{"compound": "Ti2Si2SbAs", "space_group": "P4mm", "method": "r²SCAN", "unit cell volume [Å³]": 101.1, "number of formula units Z": 1}
{"compound": "URhC2", "space_group": "Pmmn", "method": "r²SCAN", "unit cell volume [Å³]": 101.5, "number of atoms in the cell": 8}
{"compound": "TiSn3O8", "space_group": "I-42m", "method": "vdW-DF-cx", "conventional cell volume (24 atoms) [Å³]": 271.7, "volume per atom [Å³]": 11.32}
{"compound": "beta-tin Si", "space_group": "I41/amd", "method": "PET-OMAD-S (machine-learned potential)", "unit-cell volume (4 atoms) [Å³]": 60.18}